First-principles data

crystal, symmetry, case, method, remark, result, lab value
ordered CaSn0.5Si0.5Te3, "C2/m, no. 12", -, r2SCAN, -, density 4.85 g/cm³; energy above competing phases 61 meV/atom; cohesive energy 3.38 eV/atom; states at Fermi level 0.20 per eV per atom, -
InPd5Zr4, "P4/mmm, no. 123", -, r2SCAN, -, density 9.076 g/cm³; mean distance to the nearest neighbour 2.860 Å; lattice constant a 3.355 Å; lattice constant c 16.44 Å; mean distance from the Zr site to its 8 nearest neighbours 2.877 Å, -
Al2TiTe5, P-1, -, r2SCAN+rVV10, -, density 4.78 g/cm³; energy above competing phases 16 meV/atom; cohesive energy 3.74 eV/atom; states at Fermi level 0.16 per eV per atom, -
In2P2Sr, "P63/mmc, no. 194", -, r2SCAN+rVV10, -, density 4.83 g/cm³; energy above competing phases -72 meV/atom; cohesive energy 3.65 eV/atom, -
Si33.9Zr3.8O36.1N26.2 glass, -, -, r2SCAN+rVV10, a learned potential made the glass, density 3.03 g/cm³, -
TlPbCdIn5(OH)16F8, P-1, -, HSE06+D3, -, density 4.99 g/cm³, -
Ta8Al16C21, Cm, no spin, r2SCAN, -, density 7.01 g/cm³; cohesive energy 6.49 eV/atom; states at Fermi level 0.192 per eV per atom, -
TlGdW2O8, C2/c, -, r2SCAN+U, -, density 8.74 g/cm³; energy above competing phases -39 meV/atom, -
AlLa2Te, "Cmcm, no. 63", -, r2SCAN, -, density 5.53 g/cm³; energy above competing phases 26 meV/atom; cohesive energy 4.56 eV/atom; states at Fermi level 0.54 per eV per atom, -
HfRaS3, "Pnma, no. 62", -, r2SCAN+rVV10, -, density 6.65 g/cm³; energy above competing phases -13 meV/atom; cohesive energy 5.65 eV/atom, -
Cd4O9Ta2, "P-3c1, no. 165", -, r2SCAN, -, density 8.13 g/cm³; energy above competing phases 8 meV/atom; cohesive energy 5.21 eV/atom, -
BCTi2, "P-3m1, no. 164", -, r2SCAN, -, density 4.546 g/cm³; mean distance to the nearest neighbour 2.186 Å; lattice constant a 3.100 Å; lattice constant c 15.61 Å; mean distance from the B site to its 6 nearest neighbours 2.260 Å, -
Cs6Ta5ReOCl2F32, P1, -, r2SCAN+rVV10, -, density 4.96 g/cm³; energy above competing phases 37 meV/atom; cohesive energy 5.18 eV/atom, -
CoPt, P63/mmc, -, r2SCAN, -, density 15.73 g/cm³; energy above competing phases 51 meV/atom; states at Fermi level 0.72 per eV per atom, CoPt (phase not stated): density = 15.7 g/cm³ (X-ray density)
LiNbO3-type O3SnZn, -, -, r2SCAN, -, density 6.84 g/cm³; energy above competing phases 32 meV/atom; cohesive energy 4.36 eV/atom, -
S3V, "P21/m, no. 11", -, r2SCAN+rVV10, -, density 3.43 g/cm³; energy above competing phases 23 meV/atom; cohesive energy 4.33 eV/atom, -
Ca3O8Ta2, "I41/a, no. 88", -, r2SCAN, -, density 5.93 g/cm³; energy above competing phases 25 meV/atom; cohesive energy 6.76 eV/atom, -
Ca3Ge3O12Sc2, "Ia-3d, no. 230", -, r2SCAN, -, density 4.21 g/cm³; energy above competing phases -67 meV/atom; cohesive energy 5.94 eV/atom, -
In2Lu2NiSn4, "Cmmm, no. 65", -, r2SCAN, -, density 8.84 g/cm³; energy above competing phases 20 meV/atom; cohesive energy 3.85 eV/atom; states at Fermi level 0.41 per eV per atom, -
AgBiO2, C2/c, -, r2SCAN, -, density 7.95 g/cm³; energy above competing phases 74 meV/atom; cohesive energy 3.50 eV/atom, -
Se2Ta2Te, "P21/m, no. 11", -, r2SCAN+rVV10, -, density 9.98 g/cm³; energy above competing phases -1 meV/atom; cohesive energy 5.65 eV/atom; states at Fermi level 0.37 per eV per atom, -
ScSi, Fm-3m, -, r2SCAN, -, density 2.96 g/cm³; energy above competing phases 489 meV/atom; cohesive energy 4.72 eV/atom; states at Fermi level 0.84 per eV per atom, "ScSi (CrB type, Cmcm): density = 3.36 g/cm³"
PbCrO(BO3), Pnma, -, r2SCAN+U, -, density 6.49 g/cm³; energy above competing phases -28 meV/atom, -
MgTa, "Pm-3m, no. 221", -, r2SCAN, -, density 9.30 g/cm³; energy above competing phases 686 meV/atom; cohesive energy 4.15 eV/atom; states at Fermi level 0.85 per eV per atom, -